## SrHfAs2 in R-3m
hybrid DFT (HSE06) results
theoretical VBM–CBM gap: 0.00 eV